1. SrMnIrO6 [Pna2_1]: r2SCAN unit-cell volume (36 atoms) 425.2 Å³
2. CsRbAl2Cl6 [F-43m]: r2SCAN unit-cell volume (40 atoms) 1138 Å³, volume per atom 28.44 Å³
3. H3PS4 [Cm]: rev-vdW-DF2 unit-cell volume (16 atoms) 314.5 Å³, volume per atom 19.66 Å³
4. lanthanum stannate (La2Sn2O7) [P2_1/m]: r2SCAN+rVV10 unit-cell volume 371.8 Å³, number of formula units Z 2
5. Lu2NBi [P4/nmm]: MACE-MPA-0 (machine-learned potential) unit-cell volume 176.6 Å³, number of atoms in the cell 8
6. LiMgVO4 [I-4]: r2SCAN+U unit-cell volume 182.0 Å³, number of atoms in the cell 14
7. HfGeSi2O8 [P1]: MACE-MPA-0 (machine-learned potential) unit-cell volume 245.4 Å³, number of formula units Z 2
8. PbBi2Po2S2 [R-3m]: r2SCAN+rVV10 unit-cell volume (hexagonal axes, Z = 3) 651.0 Å³
9. h-MgO [P63/mmc]: r2SCAN unit-cell volume (4 atoms) 44.00 Å³
10. Zn2NCl [Pna2_1]: HSE06 unit-cell volume (Z = 4) 280.0 Å³, volume per atom 17.50 Å³
11. Sr4AsSbBr2 [P2/m]: r2SCAN unit-cell volume 281.4 Å³, number of atoms in the cell 8
12. MoPAs [Cm]: SevenNet-0 (machine-learned potential) unit-cell volume 190.9 Å³, number of atoms in the cell 12
13. C2H3AgClN [P21/m]: rev-vdW-DF2 unit-cell volume (16 atoms) 215.8 Å³
14. Ba4Sn2RuO10 [I4/mmm]: r2SCAN unit-cell volume 499.8 Å³, number of formula units Z 2
15. AlGa3S4F4 [P3m1]: PET-MAD-S 1.6+D3(BJ) (machine-learned potential) unit-cell volume 228.5 Å³, number of formula units Z 1
16. Y3ScO [Pm-3m]: r2SCAN unit-cell volume (5 atoms) 117.4 Å³
17. Ca2FeCo3Si4 [C222]: rVV10 unit-cell volume 305.0 Å³, number of formula units Z 2, volume per atom 15.25 Å³
18. Cu2Sc2SeSTe2 [C2]: r2SCAN unit-cell volume 353.3 Å³, number of atoms in the cell 16, volume per atom 22.08 Å³
19. SnGeSi2S8 [Pmmm]: PBE+D3 unit-cell volume 237.3 Å³, number of formula units Z 1
20. KNaTe [P6_3mc]: r2SCAN unit-cell volume 199.5 Å³, number of atoms in the cell 6
21. NiSi2 [Fm-3m]: PBE unit-cell volume 161.3 Å³, number of atoms in the cell 12
22. Ta2Pd2GeSi [Pmc2_1]: PBEsol unit-cell volume (12 atoms) 181.4 Å³
23. KSrNb2O6F [Imma]: r2SCAN unit-cell volume (44 atoms) 605.9 Å³, volume per atom 13.77 Å³
24. Y2MoAl3 [R-3m]: r2SCAN unit-cell volume (hexagonal axes) 361.5 Å³, number of formula units Z 3
25. CaC2 [I4/mmm]: PBEsol unit-cell volume (6 atoms) 92.35 Å³
26. α-LiAlO2 [R-3m]: rev-vdW-DF2 unit-cell volume (hexagonal axes) 98.29 Å³, number of formula units Z 3, volume per atom 8.191 Å³
27. LaPd4Ag [F-43m]: PET-OMat-S (machine-learned potential) unit-cell volume 451.2 Å³, number of atoms in the cell 24
28. PbSiO4 [Cmmm]: SCAN unit-cell volume (Z = 2) 128.3 Å³, volume per atom 10.69 Å³
29. magnesium dithiocyanate (Mg(SCN)2) [Pnnm]: r2SCAN unit-cell volume (14 atoms) 244.0 Å³
30. Mn4ZnGa3Ge4 [Amm2]: r2SCAN unit-cell volume (Z = 2) 381.4 Å³
31. AlCrVO7 [P1]: r2SCAN unit-cell volume 124.4 Å³, number of formula units Z 1
32. TaNbSn [Fdd2]: r2SCAN unit-cell volume (Z = 8) 459.1 Å³